DFT results

When amorphous Al55Ti30Y15 oxide is calculated with r²SCAN+rVV10 (remark: a learned potential made the glass), the mean Z*_Al is 2.96 e, the mean Z*_O is -2.14 e, the mean Z*_Ti is 4.38 e and the mean Z*_Y is 3.87 e.
When CrP2S6 in R3 is calculated with r²SCAN+rVV10, the magnetic moment is 0.22 μB/atom.
We ran r²SCAN on Ra3Ga2Ge4O14 in P321 and found that its mean atoms-in-molecules (AIM) charge on Ra is 1.68 e, its mean atoms-in-molecules (AIM) charge on Ga is 1.90 e, its mean atoms-in-molecules (AIM) charge on Ge is 2.50 e and its mean atoms-in-molecules (AIM) charge on O is -1.34 e.
When MgNiAl in Imma is calculated with r²SCAN, the avg. Bader vol. (Mg) is 5.9 Å³, the avg. Bader vol. (Ni) is 23.8 Å³ and the avg. Bader vol. (Al) is 14.2 Å³.
We ran r²SCAN+rVV10 with HSE06 band edges on the cubic SrTiO3(100)/tetragonal Cu2CdGeSe4(001) heterojunction and found that its valence band offset (film relative to the substrate) is -1.63 eV and its conduction band offset (film relative to the substrate) is 0.88 eV.
When WV2S2Se4 in P3m1 (AFM, alternating (11-20) planes) is calculated with r²SCAN+D3(BJ), the magnetic moment is 0.00 μB/atom.
When the CuSnSbS4(101) surface in Imma (half a plane of Sb termination above Cu) is calculated with r²SCAN, the outward displacement of the outermost Sb atoms relative to the slab centre is -0.19 Å.
When RuAuNi4Si6 in Pmm2 is calculated with SevenNet-l3i5 (machine-learned potential), the lowest zone-centre optic mode frequency (negative when imaginary) is 29.76 1/cm.
When NaCuI6 in P-1 is calculated with GGA-PBEsol, the lowest zone-centre optic mode frequency (negative when imaginary) is 15.75 1/cm.
When rock-salt LaSb is calculated with HSE06, the calculated VBM–CBM gap is 0.00 eV. In experiments on it, the band gap is 0 eV (NaCl type, a metal, no gap).
We ran r²SCAN with spin–orbit coupling on Na4Tl3InO8 in R-3m and found that its valence-band spin-splitting energy is 0.00 meV, its linear spin-splitting coefficient for holes is 0.00 eV Å, its conduction-band spin splitting is 0.00 meV and its linear spin-splitting coefficient of the conduction band is 0.00 eV Å.
When LiLaO2 in P21/c is calculated with r²SCAN, the vibrational free energy F_vib at T = 50 K is 56 meV per atom, the vibrational free energy F_vib at T = 100 K is 54 meV per atom, the vibrational free energy F_vib at T = 200 K is 44 meV per atom, the vibrational free energy F_vib at T = 298 K is 26 meV per atom, the vibrational free energy F_vib at T = 600 K is -68 meV per atom and the vibrational free energy F_vib at T = 1000 K is -250 meV per atom.
When holes in HgGeS in Pmmn is calculated with HSE06 with spin–orbit coupling, the 900 K Seebeck coefficient when doped to 1e+18 carriers per cubic centimeter is -10 μV K⁻¹, the 900 K Seebeck coefficient when doped to 1e+19 carriers per cubic centimeter is -8 μV K⁻¹, the 900 K Seebeck coefficient when doped to 1e+20 carriers per cubic centimeter is 7 μV K⁻¹ and the 900 K Seebeck coefficient when doped to 1e+21 carriers per cubic centimeter is 41 μV K⁻¹.
We ran r²SCAN+rVV10 shifted to the HSE06 gap on KNa2LaBr6 in R3 and found that its direct absorption onset at α = 1 μm⁻¹ is 5.86 eV, its calculated absorption onset relative to the band gap is 0.05 eV, its direct absorption onset at α = 10 μm⁻¹ is 5.92 eV, its α at 589 nm (direct transitions only) is 0.00 per μm and its η_max of an ideal 0.5 μm thick solar cell (direct transitions only) is 0.0 %.
When Ti2MnIr2PdGa2 in P-4m2 is calculated with PET-OMat-S (machine-learned potential) (remark: without LO-TO splitting), the highest-frequency Γ mode without LO–TO splitting is 304 1/cm.
We ran r²SCAN on PdCu3 in I4/mmm and found that its mean atoms-in-molecules (AIM) charge on Pd is -0.40 e and its mean atoms-in-molecules (AIM) charge on Cu is 0.13 e.
When Ag4Au4Sn in I4/mmm is calculated with r²SCAN, the absorptive part ε_2 of the interband dielectric function averaged from 800 to 2500 nm is 44.
When CuInSTe in R3m is calculated with HSE06, the atomic volume is 26.1 Å³/atom.
When Sn3Te2Se in C2/c is calculated with HSE06, the calculated E_gap with SO coupling is 0.00 eV.
We ran r²SCAN+rVV10 on Cs3La3PuTe8 in R-3m and found that its number of electrons in occupied 5p states per Cs atom is 6.0, its barycentre of the filled part of the Cs 5p band referenced to the valence band edge E_v is -8.21 eV, its number of electrons in occupied 5d states per La atom is 1.8, its number of electrons in occupied 4f states per La atom is 0.2, its barycentre of the filled part of the La 4f band referenced to the valence band edge E_v is -0.66 eV and its number of electrons in occupied 6d states per Pu atom is 2.4.
We ran r²SCAN on YCo5Ge3 in Cmcm and found that its nearest-neighbour bond length d(Co–Ge) is 2.27 Å, its smallest cobalt–cobalt separation d_min is 2.35 Å and its nearest-neighbour bond length d(Y–Ge) is 3.03 Å.
We ran r²SCAN on RbKPuF6 in P-31c and found that its spontaneous magnetization is 0.24 T.
We ran r²SCAN on CaAgO2 in Cmme and found that its number of electrons in occupied 4d states per Ag atom is 9.5, its barycentre of the filled part of the Ag 4d band referenced to the Fermi energy is -4.04 eV, its number of electrons in occupied 2p states per O atom is 5.2 and its barycentre of the filled part of the O 2p band referenced to the Fermi energy is -3.17 eV.
When Na4NiPd3O8 in C2/m is calculated with HSE06, the calculated VBM–CBM gap is 1.29 eV.